Task: estimate the r2SCAN meta-GGA result for ordered TaW0.2Mo0.8 (space group P4/mmm, #123).
Answer: elastic stiffness C11 395 GPa, elastic stiffness C12 169 GPa, elastic stiffness C13 169 GPa, elastic stiffness C33 389 GPa, elastic stiffness C44 60.7 GPa and elastic stiffness C66 62.2 GPa

Task: estimate the r2SCAN meta-GGA result for Cu2Pt9W (space group P4/mmm, #123).
Answer: calculated bandgap 0.00 eV